DFT results

1. orthorhombic Al1 Cu1 S1 Se1 [No. 24], Mg incorporated on the Cu sublattice, under the most favorable growth conditions for the defect: r2SCAN with HSE06 band edges formation energy (charge +1, Fermi level at VBM) -0.55 eV, formation energy (charge -1, Fermi level at VBM) 4.40 eV
2. tetragonal Ag1 Al1 Se4 Si1 [No. 82], P incorporated on the Si sublattice, under the most favorable growth conditions for the defect: r2SCAN+rVV10 with HSE06 band edges formation energy (charge +1, Fermi level at VBM) -0.27 eV, formation energy (charge 0, Fermi level at VBM) 1.29 eV, formation energy (charge -1, Fermi level at VBM) 3.15 eV
3. trigonal Al3 Ca3 Nb1 O14 Si2 [No. 150], Ti incorporated on the Al sublattice, under the most favorable growth conditions for the defect: r2SCAN with HSE06 band edges formation energy (charge +1, Fermi level at VBM) -3.46 eV, formation energy (charge -1, Fermi level at VBM) 5.86 eV
4. tetragonal Cu4 P8 Si1 [No. 88], N incorporated on the P sublattice, at (0.09, 0.14, 0.37), Wyckoff 16f, defect E_form minimized over allowed chemical potentials: r2SCAN with HSE06 band edges formation energy (charge 0, Fermi level at VBM) 2.44 eV, formation energy (charge -2, Fermi level at VBM) 6.42 eV
5. monoclinic As2 Ba1 O8 Zn2 [No. 14], Al incorporated on the Zn sublattice, lattice site 4e (0.08, 0.69, 0.06), growth environment where the defect forms most readily: r2SCAN with HSE06 band edges formation energy (charge +1, Fermi level at VBM) -2.93 eV, formation energy (charge -1, Fermi level at VBM) 5.55 eV
6. orthorhombic ordered Mg₀.₅Cd₀.₅Te [No. 31], Li incorporated on the Mg sublattice, under the most favorable growth conditions for the defect: r2SCAN+rVV10 with HSE06 band edges (remark: further charges may be stable) formation energy (charge +1, Fermi level at VBM) 1.10 eV, formation energy (charge 0, Fermi level at VBM) 1.00 eV, formation energy (charge -1, Fermi level at VBM) 1.31 eV
7. orthorhombic Ba1 In2 Se4 [No. 70], Sn incorporated on the In sublattice, 32h position, fractional coordinates 0.12, 0.26, 0.75, optimal growth conditions for forming this defect: r2SCAN+rVV10 with HSE06 band edges formation energy (charge +1, Fermi level at VBM) -1.17 eV, formation energy (charge 0, Fermi level at VBM) 0.69 eV, formation energy (charge -1, Fermi level at VBM) 2.76 eV
8. rhombohedral Ca3SiO5 [R3m], C on O's site, site 9b at 0.12 0.88 0.46, in the growth that favours it most: r2SCAN with HSE06 band edges (remark: The perfect crystal gains by a distortion that a defect or a carrier set off in another calculation, so it is probably unstable at 0 K, and these numbers are for the undistorted form) formation energy (charge +1, Fermi level at VBM) 1.51 eV, formation energy (charge -1, Fermi level at VBM) 6.65 eV, formation energy (charge -2, Fermi level at VBM) 10.41 eV
9. tetragonal Cu1 In1 Mg2 S4 [No. 121], Mg-on-Cu antisite defect, under the most favorable growth conditions for the defect: r2SCAN with HSE06 band edges (remark: further charges may be stable) formation energy (charge +1, Fermi level at VBM) -1.22 eV, formation energy (charge -1, Fermi level at VBM) 4.04 eV
10. hexagonal Cd1 Se1 [No. 186], Ni incorporated on the Cd sublattice, Wyckoff position 2a at (0, 0, 0), chemical potentials most favourable to the defect: r2SCAN+rVV10 with HSE06 band edges formation energy (charge +2, Fermi level at VBM) 1.18 eV, formation energy (charge +1, Fermi level at VBM) 0.44 eV, formation energy (charge 0, Fermi level at VBM) 0.63 eV, formation energy (charge -1, Fermi level at VBM) 2.33 eV
11. Bi4Ti3O12 [Aea2], O vacancy, site 8b at 0.06 0.18 0.44, in the growth that favours it most: r2SCAN with HSE06 band edges (remark: further charges may be stable; By its imaginary polar vibration the perfect crystal would distort at 0 K, and these numbers are for the undistorted form) formation energy (charge +2, Fermi level at VBM) -3.28 eV, formation energy (charge +1, Fermi level at VBM) -0.11 eV, formation energy (charge 0, Fermi level at VBM) 2.71 eV
12. tetragonal B1 N3 Sr3 [No. 123], N self-interstitial, under the most favorable growth conditions for the defect: r2SCAN with HSE06 band edges formation energy (charge +1, Fermi level at VBM) 0.81 eV, formation energy (charge 0, Fermi level at VBM) 1.36 eV, formation energy (charge -1, Fermi level at VBM) 2.11 eV, formation energy (charge -2, Fermi level at VBM) 4.06 eV, formation energy (charge -3, Fermi level at VBM) 5.08 eV
13. BaSrO2 [R-3m], interstitial Sr, in the growth that favours it most: r2SCAN with HSE06 band edges (remark: further charges may be stable) formation energy (charge 0, Fermi level at VBM) 5.57 eV
14. cubic Mg6 O8 Sn1 [No. 225], Sn-on-Mg antisite defect, under the most favorable growth conditions for the defect: r2SCAN with HSE06 band edges (remark: further charges may be stable; The perfect crystal gains by a distortion that a defect or a carrier set off in another calculation, so it is probably unstable at 0 K, and these numbers are for the undistorted form) formation energy (charge +2, Fermi level at VBM) -4.70 eV, formation energy (charge 0, Fermi level at VBM) 3.26 eV
15. Bi2Al4O9 [Pbam], N on O's site, site 4g at 0.14 0.07 0, in the growth that favours it most: r2SCAN with HSE06 band edges (remark: further charges may be stable) formation energy (charge +3, Fermi level at VBM) 2.87 eV, formation energy (charge +2, Fermi level at VBM) 2.51 eV, formation energy (charge +1, Fermi level at VBM) 3.20 eV, formation energy (charge 0, Fermi level at VBM) 3.86 eV, formation energy (charge -1, Fermi level at VBM) 5.58 eV
16. orthorhombic ordered Mg₀.₅Zn₀.₅O [No. 26], Cl incorporated on the O sublattice, Wyckoff position 2a at (0, 0.16, 0.62), chemical potentials most favourable to the defect: r2SCAN with HSE06 band edges (remark: further charges may be stable) formation energy (charge +1, Fermi level at VBM) -1.94 eV, formation energy (charge 0, Fermi level at VBM) 1.83 eV
17. Li2C6H4O8S2·2H2O [P-1], Li vacancy, in equilibrium with the phases into which the crystal would decompose: r2SCAN+rVV10 with HSE06 band edges (remark: further charges may be stable) formation energy (charge -1, Fermi level at VBM) 2.58 eV
18. C10H14N8O4S2 [P21/c], F on O's site, site 4e at 0.41 0.54 0.65, in equilibrium with the phases into which the crystal would decompose: r2SCAN+rVV10 with HSE06 band edges formation energy (charge +1, Fermi level at VBM) -0.31 eV, formation energy (charge 0, Fermi level at VBM) 2.45 eV, formation energy (charge -1, Fermi level at VBM) 5.00 eV
19. Ba5Ta4O15 [P-3m1], Ti on Ta's site, site 2d at 1/3 2/3 0.9, in the growth that favours it most: r2SCAN with HSE06 band edges formation energy (charge -1, Fermi level at VBM) 2.15 eV, formation energy (charge -2, Fermi level at VBM) 6.19 eV
20. hexagonal O9 Si3 Sn1 Sr1 [No. 188], Sn-on-Si antisite defect, under the most favorable growth conditions for the defect: r2SCAN with HSE06 band edges formation energy (charge 0, Fermi level at VBM) 2.17 eV, formation energy (charge -1, Fermi level at VBM) 7.16 eV, formation energy (charge -2, Fermi level at VBM) 12.15 eV
21. rhombohedral At5 Br3 K8 [No. 166], vacant K site, 18h position, fractional coordinates 0.16, 0.84, 0.59, optimal growth conditions for forming this defect: r2SCAN+rVV10 with HSE06 band edges formation energy (charge +1, Fermi level at VBM) -0.06 eV, formation energy (charge 0, Fermi level at VBM) 0.42 eV, formation energy (charge -1, Fermi level at VBM) 2.05 eV
22. tetragonal ordered ZnGe₀.₅Si₀.₅N₂ [No. 82], Si-on-Ge antisite defect, reservoirs: phases into which the host would decompose: r2SCAN with HSE06 band edges formation energy (charge +2, Fermi level at VBM) 0.79 eV, formation energy (charge 0, Fermi level at VBM) -0.04 eV
23. monoclinic Ca2 O7 V2 [No. 12], La incorporated on the Ca sublattice, under the most favorable growth conditions for the defect: r2SCAN with HSE06 band edges (remark: further charges may be stable) formation energy (charge +1, Fermi level at VBM) -2.99 eV
24. As1 In1, Sb incorporated on the In sublattice, under the most favorable growth conditions for the defect: r2SCAN+rVV10 with HSE06 band edges (remark: further charges may be stable) formation energy (charge +2, Fermi level at VBM) 0.24 eV, formation energy (charge +1, Fermi level at VBM) 0.66 eV